{"compound": "ordered Cs0.5Rb0.5Ga3", "space_group": "Cm, no. 8", "method": "SevenNet-l3i5 (machine-learned potential)", "conventional cell volume [Å³]": 1270, "number of atoms in the cell": 48, "volume per atom [Å³]": 26.47}